First-principles data

Calculations on Li2Ga2SeTe3 (space group C2) with AM05 yield a hole mass (harmonic mean over directions) of 0.361 m_e.
With r2SCAN+D3(BJ), we obtain for MgV2Br6 (space group No. 12) (remark: not the ground state; doubtful) a hole mass (harmonic mean over directions) of 4.899 m_e.
With DFT-PBEsol, we obtain for YTlSe2 (space group No. 194) a hole mass (harmonic mean over directions) of 0.247 m_e, a shear modulus (Hill average) of 24.26 GPa, a Young's modulus (Hill average) of 61.61 GPa, an elastic constant C11 of 73.08 GPa and an elastic constant C12 of 27.28 GPa.
Calculations on Pb5ZnSeTe5 (space group No. 156) with TASK yield a hole mass (harmonic mean over directions) of 0.505 m_e.
Calculations on C8H12O4 (space group No. 2) (at 4 GPa) with DFT (LDA) yield a hole mass (harmonic mean over directions) of 2.049 m_e.
With HLE17, we obtain for NbIrSi (space group No. 216) a hole mass (harmonic mean over directions) of 0.372 m_e.
With GLLB-SC, we obtain for Ca2TiO4 (space group I4/mmm) a hole mass (harmonic mean over directions) of 1.641 m_e.
With DFT-PBEsol, we obtain for copper zinc germanium sulfide (Cu2ZnGeS4) (space group No. 40) a hole mass (harmonic mean over directions) of 0.266 m_e and an energy relative to the I-4 order of 7.530 meV/atom.